Computed values

| Compound | Space group | Method | Average QTAIM atomic volume of La [Å3] | Average QTAIM atomic volume of Mg [Å3] | Average QTAIM atomic volume of S [Å3] |
|---|---|---|---|---|---|
| La2MgS4 | Pnma | r²SCAN+rVV10 | 21.7 | 6.4 | 36.6 |